First-principles data

wurtz-stannite CdAg₂SiS₄ by HSE06, on the structure from r²SCAN -> electronic permittivity in HSE06 5.37
Dy2Au2Sn (P42/mnm) by DFT (r2SCAN) -> absorption of a small sphere in water (400 to 700 nm) 16 μm²/μm³, absorption of a small sphere in water (700 to 1350 nm) 4.1 μm²/μm³
GaAlFe₂Cr₄ (Pmmn, no. 59), -2% biaxial strain in the (010) plane by DFT (r2SCAN) -> density of states within about 0.4 eV of the Fermi level 0.701 states/eV per atom, mean in-plane stress, positive in tension -10.84 GPa
AlGaNAs (Pmm2), Pmm2 order with 67% unlike pairs by DFT (r2SCAN) -> lattice constant a 3.540 Å, lattice constant b 3.624 Å, lattice constant c 15.02 Å, density 4.799 g/cm³, mean distance to the nearest neighbour 2.097 Å